Calculated properties

DFT-PBEsol gives BaSrSi (F-43m) a unit cell volume (12 atoms) of 460.2 Å³.

DFT (r2SCAN) gives Cu5ZnAl2 (Cmmm) a volume of the unit cell of 198.0 Å³ and a number of atoms in the cell of 16.

MACE-MPA-0 (machine-learned potential) predicts that copper zinc tin selenide (I-42m) has a volume of the unit cell (Z = 2) of 382.8 Å³ and a volume per atom of 23.92 Å³.

DFT (r2SCAN) gives Ca3Sm2UP6 (C2/m) a volume of the unit cell (Z = 2) of 579.6 Å³ and a volume per atom of 24.15 Å³.

DFT-PBE predicts that RbCuMnN2 (P-4m2) has a cell volume V of 83.65 Å³, a number of formula units Z of 1 and a volume per atom of 16.73 Å³.

GFN1-xTB (tight binding) gives ordered Al0.6Ga0.4P (R3m) a unit cell volume (hexagonal axes, 30 atoms) of 654.6 Å³.

DFT (r2SCAN) gives RbCa(O2)3 (Pm-3) a unit cell volume of 113.2 Å³ and a number of atoms in the cell of 8.

HSE06+D3(BJ) predicts that Hf2ZrSe6 (R-3) has a unit cell volume (hexagonal axes) of 640.1 Å³, a number of formula units Z of 3 and a volume per atom of 23.71 Å³.

DFT (r2SCAN) gives L12 LuPt3 (Pm-3m) a unit cell volume (4 atoms) of 66.52 Å³ and a volume per atom of 16.63 Å³.

TM predicts that LiNbO3-type ZnPbO3 (remark: doubtful: the cell isn't fully relaxed) has a volume of the unit cell (hexagonal axes) of 370.7 Å³ and a number of atoms in the cell of 30.

DFT-PBEsol gives Hf2ZrTiO8 (Imm2) a unit cell volume of 286.5 Å³ and a number of formula units Z of 2.

DFT (r2SCAN) predicts that RbVP2O8 (C2/m) has a volume of the conventional unit cell of 345.9 Å³ and a number of formula units Z of 2.

r2SCAN+rVV10 predicts that LaReO4(CO3) (Pca21) has a unit cell volume (40 atoms) of 631.2 Å³.

DFT-PBEsol predicts that NaLiTaNbO6 (R3) has a unit-cell volume (hexagonal axes) of 359.0 Å³, a number of formula units Z of 3 and a volume per atom of 11.97 Å³.

PET-MAD-S 1.6 (machine-learned potential) predicts that Ti4C3N (Pm-3m) has a volume of the unit cell of 80.40 Å³ and a number of formula units Z of 1.

DFT (r2SCAN) gives Al2C (P6_3/mmc) a volume of the unit cell (Z = 2) of 78.74 Å³.